α-gallium fluoride, negative charge carriers (e⁻)
functional: r2SCAN+SOC
Seebeck coefficient at 600 K and a carrier concentration of 1e+18 cm⁻³: -496 uV/K
Seebeck coefficient at 600 K and a carrier concentration of 1e+19 cm⁻³: -301 uV/K
Seebeck coefficient at 600 K and a carrier concentration of 1e+20 cm⁻³: -126 uV/K

rhombohedral Zn2SrBa2Ge2 [No. 166], (0001) face, Ba-terminated, with ZnGe beneath
functional: r2SCAN+rVV10
outward displacement of the outermost Ba atoms relative to the slab centre: -0.03 angstrom

interface of In0.6875Al0.3125As with In0.5Al0.5As grown on InP(001)
functional: HSE06+SOC
conduction band offset ΔEc (positive if lower in In0.6875Al0.3125As): 0.259 eV
valence band offset ΔEv (positive if lower in In0.5Al0.5As): 0.168 eV
calculated Eg(In0.6875Al0.3125As): 1.003 eV
calculated Eg(In0.5Al0.5As): 1.429 eV

SrCaTe2 [R-3m], electrons
functional: r2SCAN+SOC
Seebeck coefficient at 900 K and a carrier concentration of 1e+18 cm⁻³: -629 uV/K
Seebeck coefficient at 900 K and a carrier concentration of 1e+19 cm⁻³: -431 uV/K
Seebeck coefficient at 900 K and a carrier concentration of 1e+20 cm⁻³: -238 uV/K
Seebeck coefficient at 900 K and a carrier concentration of 1e+21 cm⁻³: -86 uV/K

Ba3Zr2O6 [I4/mmm]
functional: r2SCAN
formation energy per atom: -3.17 eV atom⁻¹

orthorhombic Pt3Ti2 [No. 71]
functional: PBEsol
density of states N(E) averaged over approximately EF ± 0.2 eV: 0.817 states/eV per atom

trigonal Ga2GeBr6Cl2 [No. 147]
functional: HSE06
calculated bandgap energy: 3.63 eV

rhombohedral ZnAgPdLa [No. 160]
functional: r2SCAN
bulk modulus: 77 GPa

monoclinic Ta2FeS6 [No. 8]
functional: r2SCAN and r2SCAN+rVV10
refractive index nz for z-polarised light: 2.497
nb: 3.806
refractive index for light polarized along the a axis: 3.810

tetragonal ordered Sn2.5Ge0.5C2 [No. 119]
functional: PET-MAD-S 1.6 (machine-learned potential)
bulk modulus: 109 GPa

tetragonal CrCs2Cl5 [No. 123]
functional: r2SCAN+U+rVV10
mh* (ab plane): 1.9 m_e

hexagonal CdNaP [No. 187]
functional: PBEsol
formation energy per atom: -0.22 eV atom⁻¹

trigonal Ga2ScF9 [No. 164]
functional: r2SCAN
formation energy per atom: -3.34 eV atom⁻¹

rhombohedral ZnRhZr6 [No. 148]
functional: r2SCAN
15 component of the elastic stiffness tensor in Voigt notation: -9.9 GPa

hexagonal Nb3B2As [No. 194]
functional: r2SCAN
avg. Bader charge (Nb): 1.37 e
avg. Bader charge (B): -1.52 e
avg. Bader charge (As): -1.06 e

cubic Cr4MnZnTe8 [No. 216]
functional: r2SCAN+rVV10
magnetic moment on the manganese atom: 4.24 Bohr magnetons
magnetic moment on the chromium atom: 3.20 Bohr magnetons